1. sodium bismuth sulfide NaBiS2 [R3m]: DFT-PBEsol εs 35